Q: What does DFT-PBEsol give for tetragonal CaAgAsO4 [I-4, tetragonal]?
A: The conventional cell volume is 245.2 Å³ and the number of atoms in the cell is 14.

Q: What does optB86b-vdW give for orthorhombic RbLiO [Pnma, orthorhombic]?
A: The volume of the conventional unit cell (12 atoms) is 202.2 Å³.